## I4/mmm TiGa3(001)/P-43m Cu3NbS4(100) interface
r2SCAN+rVV10 results
shortest interatomic distance across the interface: 2.43 Å

## RuAs3O9 (P-1)
r²SCAN results
elastic tensor component C24: -3.6 GPa
elastic tensor component C25: -10.9 GPa
elastic tensor component C26: -1.0 GPa
elastic tensor component C34: 12.5 GPa
elastic tensor component C35: -12.3 GPa
elastic tensor component C36: -4.4 GPa

## P-3m1 TiTe2(0001) on Fm-3m VH2(111)
r2SCAN+rVV10 results
work of separation: 0.61 J/m^2
shortest interatomic distance across the interface: 2.55 Å
ΔΦ (TiTe2 relative to VH2): 0.58 eV

## Sc5NiPb3 (P6_3/mcm)
r²SCAN results
largest site-resolved magnetic moment: 0.26 μB
J_s: 0.00 T
unsigned degree of spin polarisation at E_F: 0.00 %
energy by which FM order is favored over the best competing order: -6 meV per magnetic atom

## Ge2Sb2Se5 (P-3m1)
r2SCAN+rVV10 results
remark: has imaginary modes
most imaginary phonon frequency: -60 cm⁻¹
highest phonon frequency ω_max: 210 cm⁻¹

## La3YV4O16 (C222)
r²SCAN results
elastic tensor component C11: 297 GPa
elastic tensor component C12: 79.2 GPa
elastic tensor component C13: 80.7 GPa
elastic tensor component C22: 130 GPa
elastic tensor component C23: 116 GPa
elastic tensor component C33: 135 GPa

## RbPt2Se3 (R-3m)
LDA results
mean atomic volume: 25.4 Å3/atom

## Sr2RhSn8 (P4/mmm)
r²SCAN results
K_0: 56 GPa

## FrAmCl6 (R-3m)
HSE06 results
calculated minimum direct energy gap: 1.53 eV

## I4/mmm Gd2BiO2(101)/Pbca HfO2(010) interface
r2SCAN+rVV10 results
remark: this method failed a lab check: work of separation
work of separation: 2.23 J/m^2

## B1 cadmium(II) oxide
HSE06 + SOC results
600 K conductivity-to-relaxation-time ratio (undoped): 0.0029 ×10¹⁸ per Ω m s
900 K conductivity-to-relaxation-time ratio (undoped): 0.091 ×10¹⁸ per Ω m s

## VTcN4H4 (Pm)
r2SCAN+rVV10 results
mean atomic volume: 7.8 Å3/atom

## monoclinic tungstic oxide (P2_1/c), W-site vacancy (VW), Wyckoff position 4e at (0.47, 0.53, 0.72)
HSE06 results
(2−/1−) level relative to the valence band maximum: 1.90 eV
(2−/1−) level's depth below the conduction band minimum: 1.00 eV
(6−/2−) level relative to the valence band maximum: 2.19 eV
(6−/2−) level's depth below the conduction band minimum: 0.71 eV

## MgZrTa (Cmme)
r²SCAN results
4d orbital population per Zr atom (occupied states): 3.3
DOS-weighted average of E − E_F over occupied Zr 4d states: -1.41 eV
5d orbital population per Ta atom (occupied states): 4.0
DOS-weighted average of E − E_F over occupied Ta 5d states: -1.66 eV

## W6MoCr (P4/mmm)
r²SCAN results
bare intraband plasma frequency ħω_p: 5.96 eV
lowest plasmon energy ħω_pl: 10.54 eV
percentage of solar radiation absorbed by an opaque slab: 37 %
luminous transmittance T_lum for a 10 nm thin film: 17 %
width of the photon-energy range with hyperbolic dispersion: 0.00 eV
interband ε_2 averaged over 800–2500 nm: 44

## B3AlP2As2 (R3m)
PET-MAD-S 1.6 (machine-learned potential) results
Hill-averaged shear modulus G_H: 83.78 GPa
Young's modulus (Voigt–Reuss–Hill average): 202.5 GPa
c11: 217.3 GPa
c12: 39.51 GPa
c13: 63.55 GPa
c33: 292.0 GPa